DFT results

[WC] intermetallic LaSnPb2 [P4/mmm]: longitudinal wave velocity of the polycrystalline aggregate = 3.043 km/s, isotropic aggregate V_S = 1.601 km/s, elastic-constant Debye temperature T_D = 174.0 K
[DFT-PBEsol] zinc blende BP, -1.2% axial strain in the [111] direction: longitudinal wave velocity of the polycrystalline aggregate = 11.43 km/s, isotropic aggregate V_S = 7.385 km/s, elastic-constant Debye temperature T_D = 1071 K; vs experimental value: unstrained BP (sphalerite, F-43m): Debye temperature 980 K (approximate)